First-principles data

compound  symmetry  theory  result
BaSrMg₂  Fm3̄m, No. 225  DFT-r2SCAN  plasma frequency 3.35 eV; rms Fermi velocity 4.48 ×10⁵ m/s; resistivity times mean free path 21.0 ×10⁻¹⁶ Ω m²
NbV2C2  R-3m  DFT-r2SCAN  plasma frequency 4.75 eV; rms Fermi velocity 4.40 ×10⁵ m/s; resistivity times mean free path 10.4 ×10⁻¹⁶ Ω m²; lowest plasma frequency 4.69 eV; highest plasma frequency 4.85 eV; resistivity times mean free path along best axis 10.0 ×10⁻¹⁶ Ω m²